r2SCAN meta-GGA gives Ti2PdCu2Zn2 [R-3m] a unit-cell volume (hexagonal axes) of 291.5 Å³ and a number of atoms in the cell of 21.

DFT (PBEsol) gives TaVW2C3 [R3m] a unit-cell volume (hexagonal axes, 21 atoms) of 231.3 Å³.

r2SCAN meta-GGA gives AgAuBe68 [P3] a unit-cell volume (70 atoms) of 579.6 Å³.

PET-MAD-S 1.6 (machine-learned potential) gives Nb4TiN5 [I4/mmm] a unit-cell volume (Z = 2) of 210.6 Å³ and a volume per atom of 10.53 Å³.

DFT (PBEsol) gives Bi3Ac2Li4Rb2Sb [Cm] a unit-cell volume of 773.4 Å³, a number of atoms in the cell of 24 and a volume per atom of 32.23 Å³.

HSE06 hybrid DFT gives barium lead niobium oxide (Ba3Pb2Nb4O15) [P3m1] a unit-cell volume (Z = 1) of 335.2 Å³ and a volume per atom of 13.97 Å³.

r2SCAN+D3(BJ) gives Sb2PS2 [C2/m] a unit-cell volume (Z = 4) of 469.2 Å³.

DFT (PBE) gives monoclinic MoRb2O4 a unit-cell volume (Z = 4) of 606.8 Å³.

PET-OMAD-S (machine-learned potential) predicts that Ti2Ag [I4/mmm] has a unit-cell volume of 99.19 Å³ and a number of formula units Z of 2.

r2SCAN meta-GGA predicts that cesium gadolinium gallium oxide (Cs2GdGaO4) [P2_1] has a unit-cell volume (Z = 2) of 336.2 Å³.

DFT-LDA predicts that Zr2CS MAX phase [P63/mmc] has a unit-cell volume (Z = 2) of 118.5 Å³.

HSE06 hybrid DFT gives intermetallic W2Cr3Mo [Amm2] a unit-cell volume of 162.6 Å³, a number of atoms in the cell of 12 and a volume per atom of 13.55 Å³.

DFT (PBEsol) gives intermetallic Ru4Ni [Immm] a unit-cell volume of 128.4 Å³ and a number of atoms in the cell of 10.

r2SCAN+U gives barium zinc neptunium oxide (Ba2ZnNpO6) [Fm-3m] a unit-cell volume (Z = 4) of 584.4 Å³ and a volume per atom of 14.61 Å³.

LAK predicts that H3PO4 [P2_1/c] has a unit-cell volume of 306.6 Å³ and a number of atoms in the cell of 32.

r2SCAN+rVV10 predicts that C5H7N3O2S [P2_1/c] has a unit-cell volume (72 atoms) of 704.2 Å³.

HSE06 hybrid DFT predicts that barium neodymium vanadium oxide (Ba2NdV3O11) [P2_1/c] has a unit-cell volume of 1057 Å³ and a number of atoms in the cell of 68.

DFT (PBEsol) predicts that intermetallic BaPb3 [R-3m] has a unit-cell volume (hexagonal axes, Z = 9) of 1176 Å³.

HSE06 hybrid DFT predicts that La2GeMoO8 [I-4] has a unit-cell volume of 326.3 Å³, a number of atoms in the cell of 24 and a volume per atom of 13.59 Å³.

PET-OMat-S+D3(BJ) (machine-learned potential) gives Ga6Se5S [Cm] a unit-cell volume (24 atoms) of 575.3 Å³.

r2SCAN+rVV10 gives ZnYAsO [R-3m] a unit-cell volume (hexagonal axes, Z = 6) of 412.8 Å³ and a volume per atom of 17.20 Å³.

vdW-DF-C09 gives Au4Cs6BrCl [I4/mmm] a unit-cell volume of 834.9 Å³, a number of atoms in the cell of 24 and a volume per atom of 34.79 Å³.

MACE-MPA-0 (machine-learned potential) predicts that rhombohedral TaBiBa2O6 has a unit-cell volume (hexagonal axes) of 489.8 Å³ and a number of formula units Z of 3.

r2SCAN meta-GGA predicts that intermetallic CrNi2Ir [Pnma] has a unit-cell volume of 191.4 Å³ and a number of formula units Z of 4.